* NiMnF$_{6}$ (space group R$\bar{3}$, No. 148): r2SCAN+U ΔH$_{f}$ -2.46 eV/atom
* SrCaRuCuO$_{6}$ (space group R3, No. 146): DFT (r2SCAN) (remark: doubtful) ΔH$_{f}$ -1.91 eV/atom
* NdPdP (space group P6$_{3}$/mmc, No. 194): DFT (r2SCAN) ΔH$_{f}$ -1.39 eV/atom
* Zn$_{2}$Ni$_{3}$Si (space group R$\bar{3}$m, No. 166): DFT (PBEsol) ΔH$_{f}$ -0.34 eV/atom
* CaSc₂₂TcSe₂₄S₂₄ (space group P1, triclinic): DFT (r2SCAN) ΔH$_{f}$ -1.63 eV/atom
* half-Heusler LiMnAs: r2SCAN+rVV10 ΔH$_{f}$ -0.65 eV/atom
* Co$_{3}$Cu (space group Pm$\bar{3}$m, No. 221): DFT (r2SCAN) ΔH$_{f}$ 0.09 eV/atom
* LaTa$_{3}$O$_{9}$ (space group C2/m, No. 12): DFT (r2SCAN) ΔH$_{f}$ -3.30 eV/atom
* ordered ZnBr$_{0.5}$Cl$_{1.5}$ (space group Pmm2, No. 25): r2SCAN+rVV10 ΔH$_{f}$ -1.32 eV/atom
* ordered GeS$_{1.5}$Se$_{0.5}$ (space group Pm, No. 6): rev-vdW-DF2 ΔH$_{f}$ -0.27 eV/atom
* KCrBr2F (space group P4/mmm): r2SCAN+U+rVV10 ΔH$_{f}$ -1.89 eV/atom
* K$_{3}$Gd(C$_{2}$O$_{4}$)$_{3}$·3H$_{2}$O (space group P$\bar{1}$, No. 2): r2SCAN+rVV10 ΔH$_{f}$ -1.62 eV/atom
* BaAlInO$_{4}$ (space group P6$_{3}$, No. 173): MACE-MPA-0 (machine-learned potential) ΔH$_{f}$ -2.54 eV/atom
* BaAg$_{2}$In$_{5}$ (space group Immm, No. 71): DFT (r2SCAN) ΔH$_{f}$ -0.31 eV/atom
* rock-salt SrO (space group Fm$\bar{3}$m, No. 225): hybrid DFT (HSE06) ΔH$_{f}$ -2.76 eV/atom [lab value: formation enthalpy = -141 kcal/mol, or -3.06 eV/atom (rock salt)]
* C18H20N2NiO4 (space group P-1): r2SCAN+rVV10 ΔH$_{f}$ -0.18 eV/atom
* Pt$_{5}$NiZn$_{4}$ (space group P4/mmm, No. 123): revTPSS (remark: doubtful: it includes the strain energy of another functional's geometry) ΔH$_{f}$ -0.44 eV/atom
* Y$_{5}$In$_{3}$ (space group P6$_{3}$/mcm, No. 193): DFT (r2SCAN) ΔH$_{f}$ -0.54 eV/atom
* CrC$_{3}$O$_{6}$ (space group P$\bar{1}$, No. 2): r2SCAN+U+rVV10 ΔH$_{f}$ -1.50 eV/atom
* Ca$_{2}$Y$_{2}$AgAuTe$_{6}$ (space group Amm2, No. 38): DFT (PBEsol) ΔH$_{f}$ -1.15 eV/atom
* Al4V3C6 (space group R-3m): DFT (PBEsol) ΔH$_{f}$ -0.13 eV/atom
* Ti2Co4GaAl (space group I-4m2): DFT (r2SCAN) (remark: doubtful) ΔH$_{f}$ -0.47 eV/atom
* KNaTl$_{2}$Cl$_{8}$ (space group I$\bar{4}$, No. 82): DFT (r2SCAN) ΔH$_{f}$ -1.33 eV/atom
* Y$_{3}$AgZn$_{8}$ (space group R3m, No. 160): DFT (r2SCAN) ΔH$_{f}$ -0.32 eV/atom